Crystal & Symmetry & Functional & ρλ product along the least favorable axis [×10⁻¹⁶ Ω m²] \\
\hline
Pd8As & I4/mmm & DFT-r2SCAN & 9.27 \\
NiYP2 & P4/nmm & DFT-r2SCAN & 39.0 \\
GaAuNi2 & P4/mmm & DFT-r2SCAN & 32.5 \\
Pt2Mg2Ba & I4/mmm & DFT-r2SCAN & 24.1 \\